DFT results

Calculations on NaLiCdSnTe₄ (space group I4̄) with SOGGA11 yield a unit cell volume (Z = 2) of 610.2 Å³ and a volume per atom of 38.14 Å³.
With PET-OMat-S (machine-learned potential), we obtain for LiPOS (space group P3m1) a volume of the unit cell (4 atoms) of 53.22 Å³.